Simulation summary

We ran r2SCAN meta-GGA on CuTiS2 (space group P-3m1, trigonal) and found that its volume is 15.2 Å³/atom.